Calculated properties

When V4Rh4Pt5 intermetallic (I4/m, #87) is calculated with r²SCAN, the conventional cell volume is 368.4 Å³, the number of formula units Z is 2 and the volume per atom is 14.17 Å³.
When TiZr2V (F-43m) is calculated with GGA-PBEsol, the unit cell volume is 294.4 Å³, the number of atoms in the cell is 16 and the volume per atom is 18.40 Å³.
When GaSe (gallium selenide) (Cm, #8) is calculated with PET-OMat-S+D3(BJ) (machine-learned potential), the unit cell volume is 195.8 Å³, the number of atoms in the cell is 8 and the volume per atom is 24.48 Å³.
When Na3VSe4 (sodium vanadium selenide) (I-43m, #217) is calculated with PET-MAD-S 1.6 (machine-learned potential), the cell volume is 393.4 Å³, the number of formula units Z is 2 and the volume per atom is 24.59 Å³.
We ran r2SCAN+rVV10 on LaAs (Pm-3m) and found that its volume of the conventional unit cell is 51.72 Å³ and its number of atoms in the cell is 2.
When Sc6CoNi2 intermetallic (I4/mcm, #140) is calculated with r²SCAN, the cell volume V (Z = 4) is 681.1 Å³.
We ran HISS+SOC on Li2ZnGeTe4 (I-4, #82) and found that its volume of the conventional unit cell (16 atoms) is 474.3 Å³.
We ran r²SCAN on LaRh3Be2 (P6/mmm) and found that its cell volume V (Z = 1) is 88.02 Å³.
We ran GGA-PBEsol on Cs4CdFeF8 (cesium cadmium iron fluoride) (Cmmm, #65) and found that its unit cell volume (Z = 2) is 556.9 Å³.
When LaGa(PO4)2 (P-3, #147) is calculated with r²SCAN, the unit-cell volume is 141.8 Å³ and the number of formula units Z is 1.
We ran PET-OMAD-S (machine-learned potential) on Mo2CSi (P-6m2) and found that its unit cell volume is 48.90 Å³, its number of formula units Z is 1 and its volume per atom is 12.22 Å³.
We ran r2SCAN+rVV10 on AgBiS (Pnma) and found that its conventional cell volume (Z = 4) is 331.7 Å³.